{"formula": "Ba₂NiO₃PSc", "sg": "P4/nmm, No. 129", "case": "neutral vacant O site (Va_O)", "xc": "GGA-PBEsol", "change in total cell magnetization due to one vacancy [μ_B]": 0.90}
{"formula": "BiCaGaO₄", "sg": "P2₁/c, No. 14", "case": "non-spin-polarized", "xc": "r2SCAN+U", "calculated lowest direct bandgap [eV]": 3.45}
{"formula": "cobalt-niobium-phosphorus glass (79 at.% Co, 10 at.% Nb and 11 at.% P)", "xc": "r²SCAN", "remark": "a learned potential made the glass; this method failed its lab check", "κ_L(300 K) [W/(m·K)]": 0.84}
{"formula": "La2NiGeO6", "sg": "P21/c", "xc": "r2SCAN+U", "splitting between the top valence band and the next same-spin band [eV]": 0.08}